formula; symmetry; method; result
hexagonal Ga2Au2ZrSc; P-6m2; r2SCAN meta-GGA; resistivity × MFP, worst axis 25.3 ×10⁻¹⁶ Ω m²
tetragonal GaRh2CaP; I4mm; r2SCAN meta-GGA; resistivity × MFP, worst axis 20.7 ×10⁻¹⁶ Ω m²
tetragonal AuAg2Cu; I4/mmm; r2SCAN meta-GGA; resistivity × MFP, worst axis 10.1 ×10⁻¹⁶ Ω m²
monoclinic AuNiNb; C2/m; r2SCAN meta-GGA; resistivity × MFP, worst axis 20.0 ×10⁻¹⁶ Ω m²
tetragonal Sn4InPd3Sr2; P-4m2; r2SCAN meta-GGA; resistivity × MFP, worst axis 28.1 ×10⁻¹⁶ Ω m²
V5RhGe2; P-4m2; r2SCAN meta-GGA; resistivity × MFP, worst axis 12.3 ×10⁻¹⁶ Ω m²
orthorhombic Sn2Rh3Nb; Imma; r2SCAN meta-GGA; resistivity × MFP, worst axis 65.1 ×10⁻¹⁶ Ω m²
tetragonal InPd6Ta; P4/mmm; r2SCAN meta-GGA; resistivity × MFP, worst axis 49.3 ×10⁻¹⁶ Ω m²
orthorhombic NiDy3Si2; Pnma; r2SCAN meta-GGA; "resistivity × MFP, worst axis 73.9 ×10⁻¹⁶ Ω m²; current spin polarization 7 %"
C14 Be2Mo; -; r2SCAN meta-GGA; resistivity × MFP, worst axis 18.8 ×10⁻¹⁶ Ω m²
monoclinic Rh5RuV6; P2/m; r2SCAN meta-GGA; resistivity × MFP, worst axis 23.2 ×10⁻¹⁶ Ω m²
tetragonal Cu2NiSc; I4/mmm; r2SCAN meta-GGA; resistivity × MFP, worst axis 17.2 ×10⁻¹⁶ Ω m²
monoclinic PtRh2Mo2; C2/c; r2SCAN meta-GGA; resistivity × MFP, worst axis 14.3 ×10⁻¹⁶ Ω m²
hexagonal Ga3CuSc3Ge2; P-62m; r2SCAN meta-GGA; resistivity × MFP, worst axis 22.7 ×10⁻¹⁶ Ω m²
rhombohedral CoSbS2; R-3m; r2SCAN meta-GGA; resistivity × MFP, worst axis 193 ×10⁻¹⁶ Ω m²
CrPt9Zn2; P4/mmm; r2SCAN meta-GGA; resistivity × MFP, worst axis 13.7 ×10⁻¹⁶ Ω m²
tetragonal ZnPtNiZr; I-4m2; r2SCAN meta-GGA; resistivity × MFP, worst axis 27.4 ×10⁻¹⁶ Ω m²
monoclinic RhRuTa2; C2/m; r2SCAN meta-GGA; resistivity × MFP, worst axis 26.3 ×10⁻¹⁶ Ω m²
orthorhombic PtPd3Y4; Pmm2; r2SCAN meta-GGA; resistivity × MFP, worst axis 29.4 ×10⁻¹⁶ Ω m²
CaSc3Se4; P4/mmm; r2SCAN meta-GGA; resistivity × MFP, worst axis 35.1 ×10⁻¹⁶ Ω m²
monoclinic Zn2MgSr2; C2/c; r2SCAN meta-GGA; resistivity × MFP, worst axis 25.7 ×10⁻¹⁶ Ω m²
La2Pd4SnP3; P-4m2; r2SCAN meta-GGA; resistivity × MFP, worst axis 60.7 ×10⁻¹⁶ Ω m²
hexagonal Al3Pt2La; P6/mmm; r2SCAN meta-GGA; resistivity × MFP, worst axis 13.2 ×10⁻¹⁶ Ω m²
rhombohedral Ga2ZnAu4; R-3m; r2SCAN meta-GGA; resistivity × MFP, worst axis 11.8 ×10⁻¹⁶ Ω m²